Formula & Symmetry & Method & Result \\
\hline
orthorhombic BaCoO2 & Cmcm & r2SCAN+rVV10 & unit cell volume 255.5 Å³; number of atoms in the cell 16; volume per atom 15.97 Å³ \\
tetragonal Ba3HfZr2O9 & P4/mmm & SevenNet-0+D3(BJ) (machine-learned potential) & unit cell volume (15 atoms) 224.6 Å³ \\
trigonal BaGaSnH & P3m1 & PBEsol & unit cell volume 93.21 Å³; number of atoms in the cell 4 \\
zinc-blende indium phosphide & - & LDA & unit cell volume (8 atoms) 197.5 Å³ \\
tetragonal YZrF7 & P42nm & r2SCAN & unit cell volume (Z = 2) 278.6 Å³ \\
orthorhombic PNbO4 & Cmmm & r2SCAN & unit cell volume (Z = 2) 113.7 Å³ \\
monoclinic RuPtAs6 & C2/m & r2SCAN & unit cell volume 624.3 Å³; number of atoms in the cell 32 \\
CdSnO2 & P4mm & r2SCAN+D3(BJ) & unit cell volume 66.78 Å³; number of formula units Z 1 \\
rhombohedral Zr4TaC3N2 & R-3m & PBEsol & unit cell volume (hexagonal axes, 30 atoms) 359.9 Å³ \\
cubic BaSr3Pd & Pm-3m & r2SCAN & unit cell volume (Z = 1) 233.1 Å³ \\
orthorhombic bromine & Cmce & rVV10 & unit cell volume 246.5 Å³; number of atoms in the cell 8; volume per atom 30.81 Å³ \\
monoclinic CuNi2Se4 & C2/m & MACE-MPA-0 (machine-learned potential) & unit cell volume (Z = 2) 249.5 Å³ \\